DFT results

[r2SCAN meta-GGA] CuInSn (space group F-43m): states at Fermi level with spin-orbit coupling = 0.34 per eV per atom
[r2SCAN meta-GGA] TiPt8Zn2 (space group C2/m): states at Fermi level with spin-orbit coupling = 0.85 per eV per atom, cohesive energy with spin-orbit coupling = 4.95 eV/atom
[r2SCAN meta-GGA] HfAu₂Zn (space group #225): states at Fermi level with spin-orbit coupling = 0.39 per eV per atom
[r2SCAN meta-GGA] AuVS₂ (space group #166): states at Fermi level with spin-orbit coupling = 0.16 per eV per atom
[r2SCAN meta-GGA] BaPt₂Al (space group #59): states at Fermi level with spin-orbit coupling = 0.35 per eV per atom
[r2SCAN meta-GGA] Hf₂Ti₄Al₃N₃ (space group #15): states at Fermi level with spin-orbit coupling = 0.43 per eV per atom, cohesive energy with spin-orbit coupling = 5.91 eV/atom
[r2SCAN meta-GGA] PuOs2 (space group Fd-3m): states at Fermi level with spin-orbit coupling = 1.48 per eV per atom
[r²SCAN+rVV10] RhPtAu₂Bi₆ (space group #14): states at Fermi level with spin-orbit coupling = 0.46 per eV per atom
[r2SCAN meta-GGA] Ta₅VRu₄ (space group #123): states at Fermi level with spin-orbit coupling = 0.54 per eV per atom, cohesive energy with spin-orbit coupling = 7.02 eV/atom
[r2SCAN meta-GGA] La2Ni8Sb (space group Amm2): states at Fermi level with spin-orbit coupling = 0.71 per eV per atom
[r2SCAN meta-GGA] Ta₂V₂AuC₃ (space group #194): states at Fermi level with spin-orbit coupling = 0.62 per eV per atom
[r2SCAN meta-GGA] FePd₁₅Bi₄ (space group #123): states at Fermi level with spin-orbit coupling = 0.57 per eV per atom